Calculated properties

r2SCAN+U gives Ba3CrB3O9 [R-3, #148] an energy separation between the spin-up and spin-down valence band maxima of 0.58 eV and a CBM offset between the two spin channels of 0.87 eV.
r2SCAN meta-GGA gives PaPb3Li2S6 [C2/m, #12] an energy separation between the spin-up and spin-down valence band maxima of 1.34 eV and a CBM offset between the two spin channels of 0.13 eV.
r2SCAN+U predicts that Mg2CuF6 [Cmce, #64] has an energy separation between the spin-up and spin-down valence band maxima of 0.02 eV and a CBM offset between the two spin channels of 2.58 eV.
r2SCAN+rVV10 predicts that UAgTlS3 [Cmcm, #63] has an energy separation between the spin-up and spin-down valence band maxima of 0.88 eV and a CBM offset between the two spin channels of 0.64 eV.